DFT results

Compound  Symmetry  Case  Functional  Remark  Result
Ca2Cu5Zn5  Pmmm  -  DFT-r2SCAN  -  reflectance at 450 nm 54 %; reflectance at 550 nm 79 %; reflectance at 633 nm 84 %; reflectance at 650 nm 84 %
Ca4O9Ru2  #14  -  DFT-r2SCAN  -  bulk modulus divided by modulus of rigidity 2.03; longitudinal acoustic velocity 7.21 km/s; shear sound velocity 3.94 km/s; mean sound speed 4.39 km/s; θ_D 567 K; theoretical minimum κ_L 1.6 W/(m K)
pyroxene CaCoGe2O6  -  double counting: following, bands: pbesol, kelvin: 600  PBEsol+DMFT at 600 K with no U on the anions  -  magnetic-ion character at the poorer band edge in DMFT, set to 0 if gapless or if a wide band determines the gap 1 %
Sr2BN2I  P21/m  -  DFT-r2SCAN  -  46 component of the elastic stiffness tensor in Voigt notation -1.2 GPa
stannite Cu2HgSiTe4  I-42m  +0.8% uniaxial strain along [100]  PET-OMat-S (machine-learned potential)  -  strain energy 0.215 meV/atom; uniaxial stress (+ tensile, − compressive) 0.288 GPa
Mg2AuZn  P4/mmm  -  DFT-r2SCAN  -  ε_1 at 633 nm -31; ε″(633 nm) 12
anti-bixbyite trimagnesium dinitride  -  Be incorporated on the Mg sublattice (Be_{Mg}), 1 in 24  DFT-r2SCAN  -  cell parameter a 9.884 Å; relative change in volume per atom -1.459 %
C8H8EuNO9  P-1  -  r2SCAN+rVV10  -  B_0 29 GPa
HfZrSn  P-62m  -  DFT-r2SCAN  metallic, and in good metals electrons carry most of the heat  bulk modulus divided by modulus of rigidity 2.04; longitudinal acoustic velocity 4.52 km/s; shear sound velocity 2.46 km/s; mean sound speed 2.75 km/s; θ_D 289 K; theoretical minimum κ_L 0.66 W/(m K)
tetragonal BaTe3(101)/β-Ba2TiO4(001) interface  -  -  r2SCAN+rVV10  -  W_sep 0.63 J/m^2; shortest nearest-neighbor distance across the interface 2.51 Å; interface dipole 1.82 eV
C12H8MnN10  #2  -  r2SCAN+rVV10  -  manganese 3d occupation number per atom 5.2; band center ε_3d − E_VBM of occupied Mn states -2.03 eV; carbon 2p occupation number per atom 2.3; band center ε_2p − E_VBM of occupied C states -5.99 eV; nitrogen 2p occupation number per atom 3.3; band center ε_2p − E_VBM of occupied N states -4.76 eV
alpha-gallium mononitride  -  vacancy–Al complex (V_{N}–Al_{Ga})  DFT-r2SCAN  -  (3+/1+) level relative to the valence band maximum -0.04 eV; (1+/0) level relative to the valence band maximum 2.50 eV
Co6Ge6Y  #71  -  DFT-r2SCAN  -  ρ × λ (worst axis) 79.0 ×10⁻¹⁶ Ω m²
AsCaCdH  #186  +0.5% uniaxial strain along [11-20]  DFT-r2SCAN  -  minimum optical phonon frequency ω_min at the Γ point (imaginary modes negative) 59.89 cm⁻¹; mean electronic dielectric constant ε_∞ 8.167; n_avg (long-wavelength limit, mean over directions) 2.858
Gd5O12Y3  #24  -  DFT-r2SCAN  -  elastic shear modulus 61.1 GPa; E-modulus 161 GPa; negative ratio of transverse to axial strain 0.31; mass per unit volume 6.69 g/cm3; bulk modulus (K) 144 GPa; A_U 0.11
AlGa5PSb5  #156  on the lattice of Ga5AlPAs5  r2SCAN+SOC  -  mean density of states in a window of roughly ±0.4 eV centred on E_F 0.051 states/eV per atom